Compound; Space group; Theory; Bulk elastic modulus [GPa]
Al3 Co5 Fe1 Si3; #44; GGA-PBEsol; 224